DFT results

Formula; Symmetry; System; Functional; Remark; Result; measured
RbMn2I3Br2; C2, No. 5; -; r2SCAN meta-GGA; -; "maximum altermagnetic spin splitting 0.14 eV; mean altermagnetic band splitting 0.026 eV; energy of the lowest non-altermagnetic order relative to the lowest altermagnetic order 0.1 meV per magnetic atom"; -
EuGd2TlN; P4/mmm, No. 123; -; r2SCAN meta-GGA; -; compression modulus 75 GPa; -
In2Ga6P6AsSb; Cm; -; MACE-MPA-0 (machine-learned potential); -; mean atomic volume 24 Å³/atom; -
Ag(AsF6)F; Imma, No. 74; -; r2SCAN meta-GGA; -; "maximum local moment m_max 0.47 Bohr magnetons; magnetic polarization J 0.00 T; energetic preference for ferromagnetism over the lowest-lying alternative ordering -80 meV per magnetic atom"; -
Sr2GeSe4; Ama2; -; r2SCAN+rVV10; -; "density 4.66 g/cm^3; energy above the convex hull of competing phases -12 meV atom⁻¹; E_coh per atom 4.19 eV/atom"; density = 4.66 g/cm³ (orthorhombic, calculated from lattice parameters)
K2CuVSe4; Fddd, No. 70; -; r2SCAN, averaged at 300 K; -; ⟨mh*⟩ 1.177 m_0; -
AgCoF3; R-3c, No. 167; -; r2SCAN+U; -; density 5.92 g/cm^3; -
graphite (C); P63/mmc; sheet, 5 layers; DFT-LDA; doubtful: differences from other cells or methods may come from unequal k-meshes, smearings or other settings; energy of cleavage 0.2 J/m^2; -